Calculated properties

When CsGeB3O7 in Pna2_1 is calculated with DFT-r2SCAN, the unit-cell volume is 663.8 Å³ and the number of atoms in the cell is 48. When PbTiO3 in P2_1/m is calculated with AM05, the unit-cell volume is 159.3 Å³, the number of atoms in the cell is 10 and the volume per atom is 15.93 Å³. We ran PET-OMat-S (machine-learned potential) on PdV in Pm-3m and found that its unit-cell volume (2 atoms) is 30.27 Å³ and its volume per atom is 15.14 Å³. When InGaSSe in P-6m2 is calculated with r2SCAN+rVV10, the unit-cell volume (8 atoms) is 203.0 Å³ and the volume per atom is 25.37 Å³. We ran DFT-HSE06 on Pt2TiO6 in Cmmm and found that its unit-cell volume (Z = 4) is 380.9 Å³. When Pb2Nb2O7 in C2/m is calculated with optPBE-vdW (remark: doubtful: it relaxed to a cell whose proportions differ from the given one's by over 8%), the unit-cell volume (Z = 2) is 367.8 Å³ and the volume per atom is 16.72 Å³. We ran PET-OMat-S (machine-learned potential) on Sr4Sn2BiSbP4 in I4mm and found that its unit-cell volume is 713.5 Å³ and its number of atoms in the cell is 24. We ran DFT-r2SCAN on La2NiAgC in P4/mmm and found that its unit-cell volume is 106.9 Å³ and its number of atoms in the cell is 5. We ran PET-OMat-S (machine-learned potential) on Nb4SiGeC2 in P-6m2 and found that its unit-cell volume is 114.9 Å³ and its number of formula units Z is 1. We ran MS-B86bl on In4NAs2P in R3m and found that its unit-cell volume (hexagonal axes) is 596.7 Å³, its number of atoms in the cell is 24 and its volume per atom is 24.86 Å³. When inverse Heusler Fe2CoGa is calculated with DFT-PBE, the unit-cell volume is 188.2 Å³ and the number of atoms in the cell is 16. We ran DFT-HSE06 on LiIrS2 in P-3m1 and found that its unit-cell volume (4 atoms) is 63.11 Å³ and its volume per atom is 15.78 Å³.